First-principles data

Formula; Space group; System; Functional; Remark; Result
LaSeF; P6_3/mmc; -; r²SCAN+rVV10; -; "electron density of states mass 2.2 m_e; effective density of conduction states at 300 K 8e+19 per cm³; distance to the next conduction band 0.00 eV; hole mass 1.3 m_e; hole density of states mass 2.1 m_e; effective density of valence states at 300 K 7.9e+19 per cm³"
CoNiV2Sb4; P-3m1; under biaxial strain of +1.5% in the (0001) plane, other dimensions fixed; r²SCAN; -; "energy relative to the unstrained cell 6.149 meV/atom; mean in-plane stress, positive in tension 3.505 GPa"
Nb2S3Te; -; freestanding sheet; HSEsol; -; density of states within about 0.2 eV of the Fermi level 0.463 states/eV per atom
Ni4PdPt; F-43m; -; r²SCAN; -; "site moments (Ni) 0.78 μB; site moments (Pd) 0.15 μB; site moments (Pt) 0.25 μB"
CaLaAgTe3; P2_1/m; Te monovacancy, 2e (0.75, 0.25, 1.0), under optimal growth conditions for forming this defect; r²SCAN+rVV10 with HSE06 band edges; further charges may be stable; "formation energy with Fermi level at valence band top (charge +2) 1.37 eV; formation energy with Fermi level at valence band top (charge +1) 1.83 eV; formation energy with Fermi level at valence band top (charge 0) 2.37 eV"
La6FeBi2; Fm-3m; -; r²SCAN+rVV10; -; "electrons per atom (filled shells, La 5d) 2.3; band centre from the Fermi level (filled shells, La 5d) -1.82 eV; electrons per atom (filled shells, La 4f) 0.2; band centre from the Fermi level (filled shells, La 4f) -1.54 eV; electrons per atom (filled shells, Fe 3d) 6.9; band centre from the Fermi level (filled shells, Fe 3d) -2.14 eV"
SrPt2Zn9; I41/amd; -; r²SCAN; -; "absorption of a small sphere in water (400 to 700 nm) 17 μm²/μm³; absorption of a small sphere in water (700 to 1350 nm) 3.7 μm²/μm³"
Zr2Rh4In3; C2/m; -; r²SCAN; -; "mean Bader basin volume (Zr) 13.3 Å³; mean Bader basin volume (Rh) 19.7 Å³; mean Bader basin volume (In) 17.5 Å³"
Mg2MnN2; C2/m; neutral Mn vacancy; r²SCAN+rVV10; -; change of the net moment by a vacancy 3 μB
HfMnRhFe; F-43m; -; GGA-PBEsol; -; "density of states within about 0.2 eV of the Fermi level 0.660 states/eV per atom; mean Fermi velocity 2.302 10⁵ m/s; spin polarisation near the Fermi level 50.25 %; largest spin moment on one atom 3.136 μB"
ScZr3C2S2; P3m1; -; r²SCAN; -; "mean Bader charge (Sc) 1.70 e; mean Bader charge (Zr) 1.85 e; mean Bader charge (C) -2.21 e; mean Bader charge (S) -1.41 e"
2H-MoTe2; -; interstitial H atom, growth conditions giving the lowest defect formation energy; r²SCAN+rVV10 with HSE06 band edges; -; "formation energy with Fermi level at valence band top (charge +1) 0.47 eV; formation energy with Fermi level at valence band top (charge 0) 1.50 eV; formation energy with Fermi level at valence band top (charge -1) 2.70 eV"
beta-BaZrF6; -; O at the F position, lattice site 8m, (x, y, z) = (0, 0.07, 0.16), growth environment most conducive to this defect; r²SCAN with HSE06 band edges; further charges may be stable; "formation energy with Fermi level at valence band top (charge +3) -2.75 eV; formation energy with Fermi level at valence band top (charge +2) -1.40 eV; formation energy with Fermi level at valence band top (charge 0) 2.27 eV; formation energy with Fermi level at valence band top (charge -1) 5.84 eV"
I-42d AgGaSe2(101) on Fm-3m KBr(110); -; -; r²SCAN+rVV10; -; "work of separation 0.35 J/m²; shortest distance across 2.50 Å; interface dipole 1.43 eV"
NaHfPO5; C2/c; -; r²SCAN; doubtful: two programs disagree under PBEsol; energy of formation -3.05 eV/atom
Sc3TiBi2P2; P3m1; -; GGA-PBEsol; -; "elastic constant C33 137.0 GPa; elastic constant C44 66.39 GPa; Poisson's ratio (Hill average) 0.342; longitudinal speed of sound in a polycrystal 4.413 km/s; transverse speed of sound in a polycrystal 2.163 km/s; elastic Debye temperature 263.2 K"
TiMoRuIr5; Pmm2; -; GGA-PBEsol; -; volume 14.1 Å³/atom
EuAs2O6; P-31m; -; r²SCAN; -; "plasma frequency 0.87 eV; rms Fermi velocity 1.22 ×10⁵ m/s; resistivity times mean free path 176 ×10⁻¹⁶ Ω m²; lowest plasma frequency 0.74 eV; highest plasma frequency 0.93 eV; resistivity times mean free path along best axis 170 ×10⁻¹⁶ Ω m²"
KLi3GeO4; P-1; -; r²SCAN; -; "electron Frohlich coupling 2.59; electron polaron binding 168 meV; electron polaron mass 0.89 m_e; hole Frohlich coupling 7.13; mean longitudinal polar phonon 63 meV"
TaMoCo4; F-43m; -; HSE; without LO-TO splitting; top optical phonon 391 cm-1
CeAg2Ge2(101); I4/mmm; Ag-terminated, with Ge beneath; r²SCAN; -; work function 4.47 eV
SrPb2; P-3m1; -; r²SCAN; -; bulk modulus 34 GPa
VMo15; Cmmm; -; r²SCAN; -; "states at the Fermi level per eV per atom of its element (V 3d) 0.61; states at the Fermi level per eV per atom of its element (Mo 4d) 0.42"
C23H34O3; P1; -; HSE; -; "calculated least direct gap 4.74 eV; calculated band gap with spin-orbit coupling 4.71 eV"
Nb3Mo7; C2/m; -; r²SCAN; -; bulk modulus 243 GPa
MnNi5Sn2N2; I4/mmm; -; r²SCAN; -; volume 11.8 Å³/atom
PbBeCrF6; P1; -; r²SCAN+U; -; "nearest neighbours (Be–F) 1.53 Å; nearest neighbours (Cr–F) 1.94 Å; nearest neighbours (Pb–F) 2.25 Å"
Ta3B2; P4/mbm; Se at the B position, 1 out of 12; HSEsol; -; density of states within about 0.4 eV of the Fermi level 0.199 states/eV per atom
Cs2BaV3F12; C2/m; -; r²SCAN+U; -; energy of formation -3.36 eV/atom
Ba3MgPt2O9; P6_3/mmc; -; r²SCAN; -; "plasma frequency 1.07 eV; rms Fermi velocity 1.31 ×10⁵ m/s; resistivity times mean free path 61.6 ×10⁻¹⁶ Ω m²; lowest plasma frequency 0.82 eV; highest plasma frequency 1.46 eV; resistivity times mean free path along best axis 37.0 ×10⁻¹⁶ Ω m²"
Sr2CoTeO6; P2_1/c; -; r²SCAN+U; -; calculated band gap 2.49 eV
Zn2Ga2Sn; I4/mmm; -; r²SCAN; -; resistivity times mean free path along worst axis 11.7 ×10⁻¹⁶ Ω m²